First-principles data

ZrNi$_6$Si$_4$ [P$\bar{6}$m2] was studied in DFT-r2SCAN, where its cell volume V (11 atoms) equals 132.3 Å³.

Within DFT-HSE06, In$_2$BiPO$_8$ [Immm] is found to have a conventional cell volume of 276.8 Å³ and a number of atoms in the cell of 24.

Within r2SCAN+SOC, AuAgBr$_6$ [P312] is found to have a unit cell volume of 223.6 Å³ and a number of atoms in the cell of 8.

Within RPBE, chalcopyrite copper aluminum diselenide [I$\bar{4}$2d] is found to have a unit-cell volume (Z = 4) of 367.8 Å³.